Computed values

Hf2B3C [Imm2], -3% uniaxial strain along [010]
functional: HSE
calculated band gap: 0.0 eV

Mo₂NiRh [Pmm2]
functional: AM05
electronic DOS in a window of about ±0.2 eV centered on the Fermi energy: 0.758 states/eV per atom
mean magnitude of the group velocity on the Fermi surface: 4.003 10⁵ m/s